Calculated properties

AM05 predicts that NiAs-type cobalt monoarsenide has a unit cell volume (4 atoms) of 53.44 Å³.
r²SCAN gives rhombohedral Mg₂SSe₄Zn₃ [R3m] a unit-cell volume (hexagonal axes) of 701.6 Å³ and a number of atoms in the cell of 30.
r²SCAN gives monoclinic AuS₂Sr [C2/m] a volume of the unit cell of 398.1 Å³, a number of atoms in the cell of 16 and a volume per atom of 24.88 Å³.
r²SCAN predicts that Cs2CuInI6 [Fm-3m] has a volume of the unit cell (40 atoms) of 1591 Å³.
PET-OMat-S (machine-learned potential) gives rhombohedral CuInSn [R-3m] a unit cell volume (hexagonal axes) of 400.0 Å³ and a number of formula units Z of 6.
optB88-vdW predicts that monoclinic F₂K₃N₄Na [Cm] has a unit cell volume (20 atoms) of 334.8 Å³ and a volume per atom of 16.74 Å³.
r²SCAN predicts that Li5AuO4 [C2/m] has a conventional cell volume of 202.6 Å³ and a number of formula units Z of 2.
SevenNet-0+D3(BJ) (machine-learned potential) gives CaLaZnSbO6 [Cm] a volume of the unit cell of 251.5 Å³ and a number of atoms in the cell of 20.